Calculated properties

Pr2LiO3H in Immm; r²SCAN (remark: another spin order may be lower); net magnetic moment 4.00 μB per formula unit
TiPdO4 in I-4m2; r2SCANh; net magnetic moment 0.00 μB per formula unit
IrFeCuS4 in Imma; r²SCAN; net magnetic moment 0.00 μB per formula unit
VMoS2Se2 in P-6m2; LDA; net magnetic moment 0.34 μB per formula unit
CoFe3B4 in Pc; GGA-PBE (remark: another spin order may be lower); net magnetic moment 4.22 μB per formula unit
Mo2CeO7 in P21/m; r2SCAN+U; net magnetic moment 0.00 μB per formula unit
NaFeTeO5H2 in Ima2; r2SCAN+U; net magnetic moment 0.00 μB per formula unit
Ru2Si in Pnma; r²SCAN; net magnetic moment 0.00 μB per formula unit
Al7Sb9 in F-43m; r2SCAN+rVV10; net magnetic moment 0.00 μB per formula unit
Ru2CoNi2Al3 in R3m; GGA-PBEsol (remark: another spin order may be lower); net magnetic moment 2.46 μB per formula unit
YZr2Si2 in I4/mmm; r²SCAN; net magnetic moment 0.00 μB per formula unit
MoSe2 in Pa-3; LDA (remark: another spin order may be lower); net magnetic moment 0.97 μB per formula unit
AlSc3O6 in R-3; r2SCANh; net magnetic moment 0.00 μB per formula unit
Zn2Ni7Te in P4/nmm; GGA-PBE; net magnetic moment 1.58 μB per formula unit
ZnGeTeO6 in P321; HSE; net magnetic moment 0.00 μB per formula unit
Ra2NbF8 in Cm; r²SCAN; net magnetic moment 0.00 μB per formula unit
Mn2Se3 in R3m; r²SCAN; net magnetic moment 8.0 μB per formula unit
Mn5P4 in I4/m; r²SCAN; net magnetic moment 0.00 μB per formula unit
CoTiCrSi in F-43m; PBEsol+SOC (remark: another spin order may be lower); net magnetic moment 0.99 μB per formula unit
ZnFe5O8 in F-43m; RPBE (remark: not the ground state); net magnetic moment 8.00 μB per formula unit
trigonal Y2O2S; r2SCAN+rVV10; net magnetic moment 0.00 μB per formula unit
fluorite-type RaF2; r²SCAN; net magnetic moment 0.00 μB per formula unit
MnCdGe2As4 in I-4; HSE (remark: another spin order may be lower); net magnetic moment 5.00 μB per formula unit
BiAsO4 in P21/m; HSE; net magnetic moment 0.00 μB per formula unit
LiCu5Pt6O12 in P2/m; r²SCAN; net magnetic moment 0.68 μB per formula unit
Al3AgCo3 in I4mm; r²SCAN (remark: another spin order may be lower); net magnetic moment 4.47 μB per formula unit
ZnYPO in R-3m; r²SCAN; net magnetic moment 0.00 μB per formula unit
MnV2O6 in I4/mmm; GGA-PBE; net magnetic moment 0.00 μB per formula unit
BaCd2Te3 in Pmn21; r2SCAN+rVV10; net magnetic moment 0.00 μB per formula unit
BaSbAs in Cmmm; r2SCAN+rVV10; net magnetic moment 0.00 μB per formula unit
Zr3SiO in Cmcm; GGA-PBEsol; net magnetic moment 0.00 μB per formula unit
PuK2CsO5 in Immm; r²SCAN; net magnetic moment 0.00 μB per formula unit